Computed values

1. 1T-NiTe2 in P-3m1: vdW-DF-cx unit cell volume (3 atoms) 66.21 Å³